Simulation summary

CaB₂O₄ (calcium metaborate) in Cccm; LDA (remark: doubtful: it includes the strain energy of another functional's geometry); formation energy -2.97 eV/atom [observed: CaB2O4 (Pbcn): formation enthalpy = -2.994 eV/atom (298 K)]
Ni₂Se₃ in R-3m; HSE06 (remark: doubtful: it includes the strain energy of another functional's geometry); formation energy -0.20 eV/atom
VCoRuIr in Pmmm; r2SCAN; electrons per atom (filled shells, Ir 5d) 7.9; band centre from the Fermi level (filled shells, Ir 5d) -3.66 eV
Zr₄Co₂In₅(100) surface in P2/m, top layer half a plane of In, then In and Zr; r2SCAN; tensile surface stress averaged over directions 1.7 N/m
KNb₀.₂₅Sb₀.₇₅O₃/Na₀.₅Ag₀.₅NbO₃ heterostructure grown on KNb₀.₂₅Sb₀.₇₅O₃(001); a dielectric-dependent hybrid+SOC; hole barrier from the first layer into the second -0.966 eV; calculated first layer's gap 3.201 eV; calculated second layer's gap 2.602 eV
MgZnSiAl₂ in I4mm, +2% uniaxial strain along [110]; LDA (VWN); density of states within about 0.2 eV of the Fermi level 0.326 states/eV per atom
LaAl₂Si₂ in P-3m1; r2SCAN; resistivity times mean free path, ρλ (along c) 68.17 10⁻¹⁶ Ω m²
MgIn₃Sn₄ in P4/mmm, 119Sn Mössbauer spectrum; r2SCAN; mean isomer shift against CaSnO3 or SnO2 2.79 mm/s